{"compound": "C2 N1 Ti3", "space_group": "Immm, No. 71", "method": "SevenNet-0 (machine-learned potential)", "unit cell volume [Å³]": 119.5, "number of formula units Z": 2}
{"compound": "Er2AgAl3", "space_group": "R-3m", "method": "r2SCAN", "unit cell volume (hexagonal axes, 18 atoms) [Å³]": 354.8}
{"compound": "Al1 As2 Ga2 In1 Sb2", "space_group": "Cm, No. 8", "method": "SevenNet-l3i5 (machine-learned potential)", "cell volume [Å³]": 451.3, "number of atoms in the cell": 16, "volume per atom [Å³]": 28.20}
{"compound": "Ge2 In1 Sb1", "space_group": "I-42d, No. 122", "method": "PBEsol", "cell volume (Z = 4) [Å³]": 461.9, "volume per atom [Å³]": 28.87}